Calculated properties

| Formula | Space group | Case | Theory | Remark | Result | experiment |
|---|---|---|---|---|---|---|
| B2 cesium bromide | - | - | SCAN | - | compression modulus 16 GPa | bulk modulus 15.9 GPa (single crystal, 293 K, from single-crystal elastic constants) |
| MnPbBr2I2 | C2/m | - | MACE-MPA-0+D3(BJ) (machine-learned potential) | - | formation energy per atom -1.01 eV atom⁻¹ | - |
| C11H11N3O2 | Cc | - | r2SCAN+rVV10 | - | average Bader volume of C 9.5 Å3; average Bader volume of H 5.6 Å3; average Bader volume of O 17.2 Å3; average Bader volume of N 13.5 Å3 | - |
| ZnK4As2 | R-3m | vacancy on the zinc sublattice, growth conditions giving the lowest defect formation energy | r2SCAN+rVV10 with HSE06 band edges | - | defect formation enthalpy with the Fermi energy at midgap 0.79 eV | - |
| antimony oxychloride (SbOCl) | C2/m | - | r2SCAN+rVV10 | - | electron effective mass me* along the b direction 0.52 m0; conduction-band effective mass 12° off the bc-plane normal 0.73 m0; conduction-band effective mass at 12° from the c axis 5.4 m0 | - |
| Hf2MnIr | Fm-3m | - | r2SCAN | - | compression modulus 203 GPa | - |
| TiNa3F6 | P2_1/c | - | r2SCAN+U | - | calculated direct band gap 2.07 eV | - |
| PdCoO2(0001) contact to Nb2O5(100) | - | - | r2SCAN+rVV10 with HSE06 band edges | this method failed a lab check: a barrier's change between two metals on one substrate | Schottky barrier height for electrons 0.18 eV; Schottky barrier height for holes 3.92 eV | - |
| Tl3GaTh2Te6 | C2/m | - | r2SCAN+rVV10 | - | tellurium 5p band centre (filled states only, valence band top at zero) -2.69 eV | - |
| CoRu4Mo | R3 | biaxially strained by +1.6% in the (0001) plane, cell otherwise fixed | PBEsol | - | softest optical mode frequency at q = 0 (negative if unstable) 145.4 cm^-1 | - |
| Mn4YLu | I-4m2 | - | PBEsol | - | mean atomic volume 15.4 Å³/atom | - |
| HfZnF6 | R-3 | - | r2SCAN+D3(BJ) | - | mean atomic volume 13.7 Å³/atom | - |
| SnGe3Si10 | Cm | neutral tin antisite on the germanium site (site 2 of 3), 28-atom supercell, referenced to the pure elements | PBEsol | - | formation energy 0.35 eV | - |
| SnCrKS4 | Pm | - | r2SCAN | - | energy offset ΔE to the next same-spin valence band 0.00 eV | - |
| PuI2 | P6_3mc | - | r2SCAN+rVV10 | - | density of states at the Fermi energy 0.62 per eV per atom | - |
| vanadium pentoxide (V2O5) | C2/m | T = 300 K | r2SCAN+rVV10 | - | phononic part of the thermal conductivity for heat flow along the crystallographic a axis 6.3 W/(m K); lattice contribution to the b-axis thermal conductivity 11 W/(m K); κL along c 3.9 W/(m K) | V2O5 (Pmmn): thermal conductivity 4.4 W/(m K) (298 K) |
| PbGeI4 | C2/m | - | r2SCAN+rVV10 | - | mh* (7° from a*) 1.1 m0; effective hole mass parallel to b 1.1 m0; mh* (7° from c) 1.8 m0 | - |
| 4H-silicon carbide | P6_3mc | complex formed by a phosphorus dopant on a silicon site and a chlorine dopant on a carbon site | r2SCAN | - | triple donor level (+3/+2) above Ev 0.44 eV; double donor level (+2/+1) above Ev 1.78 eV; donor level (+1/0) above Ev 2.12 eV; acceptor ionization energy (0/−1) 2.63 eV | - |
| Mo2CaO4 | Cmcm | - | r2SCAN+U | - | largest sphere-integrated spin magnetisation 1.65 μ_B; min E(other magnetic orders) − min E(altermagnetic orders) -131 meV per magnetic atom | - |
| CdNi4Tm | F-43m | - | r2SCAN | - | bare Drude plasma energy 3.76 eV; lowest plasmon energy ħω_pl 9.01 eV; plasmonic quality factor −ε1/ε2 at 633 nm 0.68; solar absorptance αs (opaque) 37 %; fraction of daylight transmitted by a 10-nm-thick film 30 %; mean interband ε″ (800–2500 nm) 53 | - |
| melt-quenched amorphous indium-gallium-zinc-oxygen (14.3 at.% In, 14.3 at.% Ga, 14.3 at.% Zn and 57.1 at.% O) | - | fluorine substituting for oxygen, mean of the individual site values | r2SCAN | the same calculation in HSE06 failed its lab check; a learned potential made the glass; only 2 of 6 sites gave a value | transition level (+1/−1) above Ev 2.32 eV | - |
| Mn3Cu2O8 | C2/m | - | r2SCAN+U | - | modulus of elasticity in shear 74.3 GPa; Young's modulus (Y) 193 GPa; Poisson's ratio ν 0.30; mass density 5.33 g/cm³; incompressibility K 154 GPa; universal anisotropy index (5G_V/GR + KV/KR − 6) 0.97 | density 5.23 g/cm³ (monoclinic, single crystal, directly measured density, not X-ray) |
| Ni3Y4Ge | Pmm2 | - | r2SCAN | - | net magnetic moment μ 0.00 μ_B/atom | - |
| CGe2Si7 | R3m | - | PET-OMat-S (machine-learned potential) | - | softest optical mode frequency at q = 0 (negative if unstable) 66.56 cm^-1 | - |